[r2SCAN with HSE06 band edges] GaAgS2 (space group #33), substitutional Mg impurity at the Ga site (Mg(Ga)), at the allowed chemical potentials that minimize its formation energy: energy of defect formation with the Fermi level at the gap centre = 0.20 eV
[r2SCAN with HSE06 band edges] TaLuO4 (space group #88), Ta-on-Lu antisite (Ta(Lu)), at the allowed chemical potentials that minimize its formation energy (remark: further charges may be stable): energy of defect formation with the Fermi level at the gap centre = -1.38 eV
[r2SCAN with HSE06 band edges] BeCu2SiSe4 (space group #121), missing Be atom (v(Be)), at the allowed chemical potentials that minimize its formation energy (remark: further charges may be stable): energy of defect formation with the Fermi level at the gap centre = -0.04 eV
[r2SCAN with HSE06 band edges] CrVO4-type InPO4 (space group #63), H at an interstitial site (H(i)), at the allowed chemical potentials that minimize its formation energy (remark: further charges may be stable): energy of defect formation with the Fermi level at the gap centre = 0.14 eV
[r2SCAN with HSE06 band edges] pseudowollastonite (CaSiO3) (space group #15), H at an interstitial site (H(i)), at the allowed chemical potentials that minimize its formation energy: energy of defect formation with the Fermi level at the gap centre = 1.08 eV
[r2SCAN with HSE06 band edges] Bi2BaB4O10 (space group #14), native O interstitial (O(i)), at the allowed chemical potentials that minimize its formation energy: energy of defect formation with the Fermi level at the gap centre = 2.01 eV
[r2SCAN with HSE06 band edges] K4Nb8SiO34P4 (space group #115), substitutional Ba impurity at the K site (Ba(K)), Wyckoff 1a (0, 0, 0), at the chemical potential limit that most favors the defect (remark: further charges may be stable; By its imaginary polar vibration the perfect crystal would distort at 0 K, and these numbers are for the undistorted form): energy of defect formation with the Fermi level at the gap centre = -1.07 eV
[r2SCAN+rVV10 with HSE06 band edges] Ge2SiS4 (space group #14), missing S atom (v(S)), 4e site at (0.25, 0.54, 0.41), most favorable growth conditions for the defect (remark: further charges may be stable): energy of defect formation with the Fermi level at the gap centre = 1.70 eV
[r2SCAN with HSE06 band edges] CaSiN2 (space group #61), H at an interstitial site (H(i)), at the allowed chemical potentials that minimize its formation energy: energy of defect formation with the Fermi level at the gap centre = 1.58 eV
[r2SCAN with HSE06 band edges] Pr4Na5Si4O16F (space group #82), missing O atom (v(O)), Wyckoff position 8g (0.2, 0.77, 0.05), chemical potential limit giving the lowest defect formation energy (remark: further charges may be stable): energy of defect formation with the Fermi level at the gap centre = -0.12 eV
[r2SCAN with HSE06 band edges] BeNa2SiO4 (space group #14), substitutional Mg impurity at the Na site (Mg(Na)), 4e site at (0.0, 0.21, 0.11), most favorable growth conditions for the defect (remark: further charges may be stable): energy of defect formation with the Fermi level at the gap centre = -0.43 eV
[r2SCAN with HSE06 band edges] NaNO (space group #14), substitutional C impurity at the O site (C(O)), Wyckoff position 4e at (0.27, 0.55, 0.18), chemical potentials fixed by the host's decomposition products: energy of defect formation with the Fermi level at the gap centre = 7.61 eV
[r2SCAN+rVV10 with HSE06 band edges] CsSbH2Cl8 (space group #2), native Sb interstitial (Sb(i)), equilibrated with the crystal's decomposition phases (remark: further charges may be stable): energy of defect formation with the Fermi level at the gap centre = 1.23 eV
[r2SCAN with HSE06 band edges] Ag2HfF6 (space group P-62m), S on F's site, site 3g at 0.66 0 0.5, in the growth that favours it most: energy of defect formation with the Fermi level at the gap centre = 3.27 eV
[r2SCAN with HSE06 band edges] matlockite-type SrClF (space group #129), native F interstitial (F(i)), at the allowed chemical potentials that minimize its formation energy (remark: further charges may be stable): energy of defect formation with the Fermi level at the gap centre = 1.35 eV
[r2SCAN with HSE06 band edges] WN2 (space group #227), substitutional vanadium impurity at the W site, equilibrated with the crystal's decomposition phases: energy of defect formation with the Fermi level at the gap centre = 1.93 eV
[r2SCAN with HSE06 band edges] Zn3O9S2 (space group #11), substitutional F impurity at the O site (F(O)), 2e site at (0.13, 0.25, 0.01), most favorable growth conditions for the defect: energy of defect formation with the Fermi level at the gap centre = 0.90 eV
[r2SCAN+rVV10 with HSE06 band edges] Al2Ag2Te3Se (space group #5), substitutional Sr impurity at the Ag site (Sr(Ag)), at the allowed chemical potentials that minimize its formation energy: energy of defect formation with the Fermi level at the gap centre = 2.04 eV
[r2SCAN+rVV10 with HSE06 band edges] alpha-MoO3 (space group Pnma), Cr on Mo's site, in equilibrium with the phases into which the crystal would decompose: energy of defect formation with the Fermi level at the gap centre = 1.44 eV
[r2SCAN with HSE06 band edges] HgBeSe2 (space group I-42d), interstitial Se, in the growth that favours it most: energy of defect formation with the Fermi level at the gap centre = 2.29 eV
[r2SCAN with HSE06 band edges] Y2SrO4 (space group #63), missing Y atom (v(Y)), at the allowed chemical potentials that minimize its formation energy: energy of defect formation with the Fermi level at the gap centre = 2.12 eV
[r2SCAN+rVV10 with HSE06 band edges] Mg2BaP2 (space group #164), substitutional Al impurity at the Mg site (Al(Mg)), at the allowed chemical potentials that minimize its formation energy: energy of defect formation with the Fermi level at the gap centre = -0.38 eV
[r2SCAN+rVV10 with HSE06 band edges] Cd2GeSiAs4 (space group #82), Ge-on-Cd antisite (Ge(Cd)), Wyckoff 2a (0, 0, 0), at the chemical potential limit that most favors the defect: energy of defect formation with the Fermi level at the gap centre = 1.22 eV
[r2SCAN with HSE06 band edges] CdP4 (space group #14), substitutional Se impurity at the P site (Se(P)), 4e site at (0.26, 0.21, 0.75), most favorable growth conditions for the defect (remark: further charges may be stable): energy of defect formation with the Fermi level at the gap centre = 1.42 eV